Simulation summary

Compound  Space group  Theory  Electronic density of states at the Fermi level N(EF) [per eV per atom]
Rh12Ce4Si  Im-3m  DFT-r2SCAN  0.94